Calculated properties

formula & space group & measured & method & linear birefringence & refractive index \\
\hline
K2CuSb & Cmcm & - & r2SCAN, of the electrons alone, at long wavelengths & 0.491 & 2.501 \\
Au(NH3)Br & P21/m & - & r2SCAN, of the electrons alone & 0.101 & 1.956 \\
KAuTe & Cmcm & - & r2SCAN, of the electrons alone, at long wavelengths & 0.554 & 2.290 \\
RbNaNb2O6 & R3 & - & r2SCAN, of the electrons alone, at long wavelengths & 0.101 & 2.210 \\
AlSiCN & P3m1 & - & r2SCAN, of the electrons alone, at long wavelengths & 0.004 & 2.310 \\
trigonal SbI3 & - & size of the birefringence = 0.46 (single crystal, at 700 nm, 295 K, uniaxial negative), refractive index = 2.78 (at 589 nm, 298 K) & r2SCAN, of the electrons alone & 0.358 & 2.605 \\
TlGaSn2Se6 & P1 & - & r2SCAN, of the electrons alone & 0.112 & 2.661 \\
KNaGa2Se4 & I422 & - & r2SCAN, of the electrons alone, at long wavelengths & 0.339 & 2.348 \\
Ac2CdSe4 & Fd-3m & - & r2SCAN, of the electrons alone, at long wavelengths & 0.000 & 2.415 \\
zinc-blende CdTe & F-43m & refractive index = 2.67 (at 2000 nm) & r2SCAN, of the electrons alone, at long wavelengths & 0.000 & 2.740 \\
YB3O6 & Pbcn & - & r2SCAN, of the electrons alone, at long wavelengths & 0.047 & 1.759 \\
Ba(N3)Cl & P21/m & - & r2SCAN, of the electrons alone, at long wavelengths & 0.332 & 1.769 \\
LiWO2N & Cc & - & r2SCAN, of the electrons alone, at long wavelengths & 0.261 & 2.531 \\
RbBeBr3 & Immm & - & r2SCAN, of the electrons alone, at long wavelengths & 0.040 & 1.684 \\
NaBP2O7 & P21/c & - & r2SCAN, of the electrons alone, at long wavelengths & 0.036 & 1.519 \\
cubic pyrochlore Pb2Ta2O7 & - & - & HSE06, of the electrons alone, at long wavelengths & 0.000 & 2.378 \\
NaZn2Cl5 & P21 & - & r2SCAN, of the electrons alone, at long wavelengths & 0.026 & 1.646 \\
NaLaO(OH)2 & P-1 & - & HSE06, of the electrons alone, at long wavelengths & 0.098 & 1.727 \\
TaWO5(ClO2) & P-1 & - & r2SCAN, of the electrons alone, at long wavelengths & 0.365 & 2.127 \\
Na4Sb(PO4)3 & R32 & - & r2SCAN, of the electrons alone, at long wavelengths & 0.016 & 1.583 \\
SiB2O5 & R32 & - & r2SCAN, of the electrons alone, at long wavelengths & 0.078 & 1.431 \\
ScVO4 & P2/c & - & r2SCAN, of the electrons alone, at long wavelengths & 0.192 & 2.462 \\
Na2ZrBr6 & P-31m & - & r2SCAN, of the electrons alone & 0.020 & 1.818 \\
KAsF6 & R-3 & - & r2SCAN, of the electrons alone, at long wavelengths & 0.001 & 1.384 \\